Simulation summary

A15 IrNb3 by PET-OMAD-S (machine-learned potential) => cell volume V (Z = 2) 133.8 Å³
CuLi4O5Sb (C2/m) by DFT (r2SCAN) => cell volume V (Z = 2) 224.8 Å³, volume per atom 10.22 Å³